Simulation summary

Within r2SCAN, Pd₁₂Ba₂Si₇ (space group P6̄) is found to have a V/N of 16.7 Å³ per atom.

Within r2SCAN, Cu₄Ni₂Sr (space group I4/mmm) is found to have a plasma frequency of 3.61 eV, a Fermi-surface rms average of vF of 3.56 ×10⁵ m/s, a product of resistivity and mean free path of 14.3 ×10⁻¹⁶ Ω m², an ωp,min of 3.04 eV, a maximum plasma energy ħω_p of 3.86 eV and a best-axis ρλ of 12.3 ×10⁻¹⁶ Ω m².

ZnMg₄Se₅ (space group I4/m) was studied in LDA, where its electron band mass equals 0.29 m0.

Within r2SCAN, Nb2BN (space group Cmcm) is found to have a resistivity temperature coefficient α at 300 K of 0.40 % per K, an electrical resistivity at 77 K of 2.9 uOhm cm, a 300 K resistivity of a 8 nm line along the most conductive of the three axes of 30 uOhm cm, a current-weighted average electron MFP ⟨ℓ⟩ at 300 K of 8.0 nm, a Drude relaxation time at 300 K of 9.1 fs and an electronic thermal conductivity LσT at 300 K (Wiedemann–Franz) of 31 W m⁻¹ K⁻¹.

The (10-11) surface of Ni2AuSn4 (space group R-3m) (3.6 Å film) was studied in SG4, where its work function φ equals 4.11 eV.

Within band alignment in G0W0 (on r²SCAN's bands), the (110) facet of AlZn₂AgTe₄ (space group I4̄2m) (against: ZnTe) is found to have a surface quasiparticle ionisation energy (IE) from G_0W_0 of 6.20 eV, an E_vac − E_CBM (G_0W_0) of 3.89 eV, a conduction-band discontinuity ΔEC with respect to ZnTe (one-shot GW) of -0.34 eV, a one-shot GW hole barrier ΔEv from ZnTe of 0.01 eV and a G0W0 limiting barrier height from ZnTe of -0.34 eV.

Within r2SCAN, Sn₄Ag₄Y₂La (space group Immm) is found to have a ρλ along the worst axis of 58.1 ×10⁻¹⁶ Ω m².

BiSb3Te6 (space group R3m) was studied in r²SCAN+rVV10, where its mean on-site interatomic force constant (IFC) for Bi equals 75 N/m, its mean on-site interatomic force constant (IFC) for Sb equals 67 N/m and its mean on-site interatomic force constant (IFC) for Te equals 67 N/m.

MoTaCN (space group Pmm2) was studied in r²SCAN-L, where its N(E) within ~0.2 eV of EF equals 0.100 states/eV per atom.

Within PBEsol, AlGaTe₂ (space group Pnma) is found to have a B0 of 32 GPa.

Within r²SCAN+rVV10, Y3InO (space group P-1) is found to have a V/N of 25.6 Å³ per atom.

ThLi₂GeSe₄ (space group P2/m) was studied in HSE06, where its V/N equals 23.5 Å³ per atom.

ScCsP₂SeS₆ (space group C2) was studied in r²SCAN+rVV10, where its EFG tensor eigenvalue Vzz for Cs equals 5.19 ×10²¹ V/m², its cesium electric field gradient (EFG) asymmetry parameter equals 0.77, its absolute value of the nuclear quadrupole coupling constant of cesium equals 0.430 MHz, its highest NQR transition frequency for Cs equals 0.086 MHz, its EFG tensor eigenvalue Vzz for Sc equals -0.94 ×10²¹ V/m² and its scandium electric field gradient (EFG) asymmetry parameter equals 0.65.

Within r2SCAN, anti-Ruddlesden-Popper Ca₄P₂O is found to have a hull distance of 0.0 meV atom⁻¹, a cohesive energy (E_coh) of 4.47 eV per atom and a ρ_calc of 2.61 g/cm3.

NiFe₃Si (space group C2/m) was studied in r2SCAN, where its ΔHf equals -0.23 eV per atom.

The (110) facet of Zn₂IrTa (space group F4̄3m) (6.5 Å thin film) was studied in WC (remark: doubtful: it includes the strain energy of another functional's geometry), where its surface energy equals 2.13 J/m^2.

Within PBEsol, HgAg₂SiSe₂Te₂ (space group Pm) (-3.6% uniaxial deformation along [001], cell otherwise fixed) (remark: doubtful: the gap is so narrow that the bands may be crossed or inverted) is found to have a calculated VBM–CBM gap of 0.11 eV.

Mn₂VNb (space group P4/mmm) was studied in r2SCAN (remark: metallic, and in good metals electrons carry most of the heat), where its K/μ equals 1.56, its longitudinal sound velocity vL equals 4.67 km s⁻¹, its shear-wave speed cs equals 2.74 km s⁻¹, its average sound speed v_avg equals 3.04 km s⁻¹, its Debye temperature (ΘD) equals 372 K and its minimum lattice thermal conductivity equals 0.95 W m⁻¹ K⁻¹.

V₂GdEuO₈ (space group I4̄m2) was studied in r²SCAN shifted to the HSE06 gap, where its RI at 589 nm (polarization ⊥ c) equals 1.94 and its n (E ∥ c, λ = 589 nm) equals 2.08.

ZnPd₆Ni (space group P4/mmm) was studied in r²SCAN with spin–orbit coupling, where its orbital magnetic moment of nickel with spins along c equals 0.077 Bohr magnetons and its m_orb(Ni) for M ∥ a equals 0.103 Bohr magnetons.

BiSr₄Te₂Br (space group I4/mmm) was studied in r²SCAN shifted to the HSE06 gap with spin–orbit coupling, where its calculated absorption onset energy minus bandgap equals 0.20 eV, its direct-transition absorption onset at α = 10 × 10⁴ cm⁻¹ equals 2.32 eV, its direct absorption coefficient at 589 nm equals 7.4 per μm and its ideal solar cell efficiency for a 0.5 μm thick absorber with direct absorption only equals 28.1 %.

Within r²SCAN+rVV10, SiCl₃F (space group Pnma) is found to have a hull distance of 17 meV atom⁻¹, a cohesive energy (E_coh) of 3.89 eV per atom and a ρ_calc of 1.95 g/cm3.

shandite-type Tl₂Rh₃S₂ was studied in r2SCAN, where its unscreened Drude plasma energy equals 2.96 eV, its lowest bare plasma energy over all polarisations equals 2.87 eV, its lowest plasmon energy ħω_pl equals 13.77 eV, its localized surface plasmon resonance quality factor −ε1/ε2 at 633 nm equals 0.22, its solar energy absorption of an opaque layer equals 49 % and its T_lum (film thickness 10 nm) equals 36 %.

Within r²SCAN with HSE06 band edges, Ti on Zr's site in Pb2ZrTiO6 (space group P4mm) (remark: further charges may be stable) is found to have a charge-state transition level (4+/0) under the CBM of 3.29 eV, a charge-state transition level (0/−) referenced to the VBM of 3.07 eV and a charge-state transition level (0/−) under the CBM of 0.40 eV.

AlMo (space group P6₃/mmc) (using the TaAl cell parameters) was studied in r2SCAN, where its mean nearest-neighbor separation equals 2.857 Å and its Mo-site bond length averaged over the 12 nearest neighbours equals 2.890 Å.

Within PBEsol, AuYO₂ (space group P6₃/mmc) is found to have a V/N of 16.2 Å³ per atom.

Cl replacing O in antiperovskite SnSr₃O (space group Pm3̄m) was studied in HSE06, where its charge-state transition level (+/0) referenced to the VBM equals 0.16 eV and its charge-state transition level (+/0) under the CBM equals 0.00 eV.

Within r²SCAN+rVV10, lead(II) telluride (PbTe) (space group I4/mmm) is found to have a VB1–VB2 splitting of 1.49 eV.

BiGa2S4 (space group P4/nnc) was studied in G₀W₀@r²SCAN, where its calculated Eg (G0W0) equals 3.66 eV.

Within r²SCAN with spin–orbit coupling, Co₂Mg₂Ge (space group P4/mbm) is found to have a magnetocrystalline anisotropy coefficient of 0.51 MJ/m³ and an E_MAE of 0.12 meV per magnetic atom.

Se replacing I in TaTe₄I (space group P1̄) was studied in HSE06, where its charge-state transition level (+/0) referenced to the VBM equals 0.29 eV, its charge-state transition level (+/0) under the CBM equals 0.39 eV, its charge-state transition level (0/−) referenced to the VBM equals 0.30 eV and its charge-state transition level (0/−) under the CBM equals 0.37 eV.

cobalt mononitride (CoN) (space group F4̄3m) was studied in r2SCAN, where its plasma frequency equals 4.88 eV, its Fermi-surface rms average of vF equals 4.35 ×10⁵ m/s and its product of resistivity and mean free path equals 9.33 ×10⁻¹⁶ Ω m².